Simulation summary

LaZnAl₁₁O₁₉ (space group P6₃mc, hexagonal); r2SCAN meta-GGA; u_rms,∥c(La, 298 K) 0.069 Å; rms displacement of La perpendicular to c at 298 K 0.074 Å; u_rms,∥c(Zn, 298 K) 0.065 Å; rms displacement of Zn perpendicular to c at 298 K 0.060 Å; u_rms,∥c(Al, 298 K) 0.060 Å; rms displacement of Al perpendicular to c at 298 K 0.055 Å
ordered Ga₀.₄Al₀.₆N (space group I4/mmm, tetragonal), at 6 GPa; r2SCAN meta-GGA (remark: doubtful: the result may have an error that comes from the set-up or the analysis); wavenumber of the lowest-lying optical phonon at the Brillouin zone centre (negative if imaginary) 146.2 cm⁻¹
NaPbCl3 (space group Cmcm); r2SCAN shifted to the HSE06 gap + spin-orbit coupling; refractive index along the a axis at 589 nm 2.03; index of refraction along b at a wavelength of 589 nm 2.05; refractive index along the c axis at 589 nm 2.02
Ag₄ZnGa₃ (space group Immm, orthorhombic); r2SCAN meta-GGA; free-carrier plasma frequency 7.29 eV; rms Fermi velocity ⟨v_F²⟩^(1/2) 11.6 ×10⁵ m/s; λ × ρ_0 11.3 ×10⁻¹⁶ Ω m²; minimum unscreened plasma frequency 6.83 eV; largest intraband plasma frequency 7.52 eV; ρλ product along the best axis 10.3 ×10⁻¹⁶ Ω m²